compound & symmetry & theory & Ti 3d projected DOS at the Fermi level (states/eV per Ti atom) & Nb 4d projected DOS at the Fermi level (states/eV per Nb atom) & Ga 4s projected DOS at the Fermi level (states/eV per Ga atom) & Ga 4p projected DOS at the Fermi level (states/eV per Ga atom) \\
\hline
monoclinic Ti10Nb4Ga & C2/m & r2SCAN & 1.12 & 0.97 & 0.039 & 0.30 \\